DFT results

## Nb$_{5}$TiC$_{3}$N$_{3}$ (space group P3m1, #156)
PBEsol results
magnetic moment: 0.0 μB per atom

## rhodium silicide (RhSi$_{3}$) (space group C2/c, #15)
r2SCAN results
magnetic moment: 0.0 μB per atom